monoclinic AsB$_{3}$O$_{6}$ (space group C2, monoclinic), T/K = 300 by r²SCAN → grain-interior phonon thermal conductivity parallel to a at 100 nm grain size 4.6 W/m-K, grain-interior phonon thermal conductivity parallel to b at 100 nm grain size 2.2 W/m-K, lattice thermal conductivity along the c axis within a single 100 nm grain 2.6 W/m-K
orthorhombic CdPb$_{3}$S$_{2}$Te$_{2}$ (space group Pmmm, orthorhombic) by GAM → volume per atom 32.5 Å^3/atom
PdBiSe (space group P213), (001) surface, 9.6 Å film by GGA-PBEsol → theoretical E$_{g}$ 0.00 eV; vs lab value: bulk PdBiSe (P213): band gap 0 eV (a metal, no gap)
trigonal CSn (space group P$\bar{3}$m1, trigonal) by r²SCAN+rVV10 (remark: the magnetic order is undecided) → net magnetization 0.01 μB/atom